1. EuCuTeF (P4/nmm): B3PW91 magnetic moment 7.0 μB per formula unit
2. BaMgPBr (P3m1): r2SCAN+rVV10 total spin moment 0.00 μB/formula unit
3. PtTiSF6 (P-1): r2SCAN+U+rVV10 total magnetic moment 0.00 μB/formula unit
4. VO (Pmmn): GGA-PBE total magnetic moment 0.00 μB/formula unit
5. PdPtCd2 (P4/mmm): r²SCAN net magnetic moment 0.00 μB per formula unit
6. BiCu24As7S32 (P-42m): r2SCANh net moment 0.00 μB/formula unit
7. GdMo2SiC (Cmcm): r²SCAN net magnetic moment 0.00 μB/formula unit
8. PdV2Se6 (C2/m): r2SCAN+rVV10 total spin moment 0.00 μB per formula unit
9. CuBS2 (C222): r²SCAN net moment per formula unit 0.00 μB
10. CuCN2 (Cmcm): r²SCAN total magnetic moment 0.00 μB/formula unit
11. CaZr3O (Cmcm): r²SCAN total magnetic moment 0.00 μB/formula unit
12. MnV2O4 (Fd-3m): r2SCAN+U net moment 1.00 μB/formula unit